DFT results

We ran a test of r2SCAN's magnetic order (no splitting calculated) on BiRuO4 (Pbcn, No. 60) (remark: not an altermagnet) and found that its mean altermagnetic splitting in HSE06 is 0.000 eV.

When Ba2Fe2O5 (P1) is calculated with a test of r2SCAN's magnetic order (no splitting calculated) (remark: not an altermagnet), the mean altermagnetic splitting in HSE06 is 0.000 eV.

We ran a test of r2SCAN's magnetic order (no splitting calculated) on SnV2O7 (Pa-3, No. 205) (remark: not an altermagnet) and found that its mean altermagnetic splitting in HSE06 is 0.000 eV.

When Co2(TeO3)F2 (Pnma, No. 62) is calculated with HSE06 hybrid DFT, the mean altermagnetic splitting in HSE06 is 0.0154 eV.